First-principles data

cubic InLaAg$_2$ (space group Fm$\bar{3}$m) was studied in PET-OMAD-S (machine-learned potential), where its cell volume equals 365.0 Å³, its number of formula units Z equals 4 and its volume per atom equals 22.81 Å³. cubic Ba$_{26}$YO$_{26}$N (space group Fm$\bar{3}$m) was studied in r2SCAN0, where its cell volume (216 atoms) equals 4486 Å³. tetragonal Cu$_4$AuZn$_4$ (space group I4/mmm) was studied in DFT (r2SCAN), where its cell volume equals 236.5 Å³ and its number of atoms in the cell equals 18. Within DFT (LDA), tetragonal Zr$_5$Li (space group P4/mmm) is found to have a cell volume of 124.7 Å³ and a number of formula units Z of 1. Within DFT-PBE, cubic Ho$_3$Au$_3$Sb$_4$ (space group I$\bar{4}$3d) is found to have a cell volume of 974.0 Å³, a number of atoms in the cell of 40 and a volume per atom of 24.35 Å³. Within PET-MAD-S 1.6 (machine-learned potential), tetragonal Sc$_3$InN$_4$ (space group I4/mmm) is found to have a cell volume of 186.6 Å³ and a number of formula units Z of 2. Within MACE-MPA-0 (machine-learned potential), tetragonal Zr$_2$Ge (space group I4/mcm) is found to have a cell volume (Z = 4) of 241.8 Å³. cubic Pb$_2$NbZrO$_6$ (space group Fm$\bar{3}$m) was studied in r2SCAN+rVV10, where its cell volume (Z = 4) equals 550.9 Å³. cubic Pd$_3$PtAl$_8$ (space group Pm$\bar{3}$m) was studied in EAM (force field), where its cell volume equals 218.3 Å³ and its number of atoms in the cell equals 12. hexagonal W$_2$Ru$_3$Pt$_3$ (space group P$\bar{6}$m2) was studied in DFT (r2SCAN), where its cell volume (Z = 1) equals 116.5 Å³. orthorhombic GeSi$_2$N$_4$ (space group Imma) was studied in MACE-MPA-0 (machine-learned potential), where its cell volume equals 251.7 Å³ and its number of formula units Z equals 4. triclinic Cu$_2$V$_6$O$_{15}$ (space group P$\bar{1}$) was studied in DFT (r2SCAN), where its cell volume equals 265.9 Å³, its number of formula units Z equals 1 and its volume per atom equals 11.56 Å³. triclinic CsRb$_3$Cd$_4$O$_2$Se$_4$ (space group P1) was studied in DFT-PBEsol, where its cell volume equals 380.9 Å³, its number of atoms in the cell equals 14 and its volume per atom equals 27.20 Å³. tetragonal Pt$_3$Ge (space group I4/mcm) was studied in DFT-PBEsol, where its cell volume equals 239.5 Å³ and its number of formula units Z equals 4. In2GeSiO7 (space group Cm) was studied in DFT (LDA), where its cell volume equals 267.2 Å³ and its number of atoms in the cell equals 22. Within r2SCAN+rVV10, Ba2TeSe2 (space group I4/mmm) is found to have a cell volume of 340.7 Å³ and a number of atoms in the cell of 10. MgSc$_2$S$_4$ thiospinel was studied in r2SCAN+D3, where its cell volume equals 1194 Å³, its number of formula units Z equals 8 and its volume per atom equals 21.32 Å³. tetragonal Ca$_2$AgNi$_2$V$_3$O$_{12}$ (space group I4$_1$/acd) was studied in r2SCAN+U, where its cell volume (Z = 8) equals 1904 Å³. Within r2SCAN+rVV10, ScTiSbO6 (space group Pna21) is found to have a cell volume (36 atoms) of 403.9 Å³ and a volume per atom of 11.22 Å³. Within DFT (r2SCAN), trigonal SrZn$_2$Sb$_2$ (space group P$\bar{3}$m1) is found to have a cell volume (5 atoms) of 136.1 Å³. Within DFT-PBEsol, cubic LaRu$_4$Sb$_{12}$ (space group Im$\bar{3}$) is found to have a cell volume (34 atoms) of 795.8 Å³. GaNbO4 (space group C2/m) was studied in DFT-PBEsol, where its cell volume (24 atoms) equals 298.8 Å³. Ti2Ni9Si (space group R-3m) was studied in DFT (r2SCAN), where its cell volume (hexagonal axes, Z = 3) equals 397.8 Å³. Within DFT (r2SCAN), monoclinic Ba$_7$CuAu$_4$ (space group Cm) is found to have a cell volume (Z = 2) of 970.1 Å³ and a volume per atom of 40.42 Å³.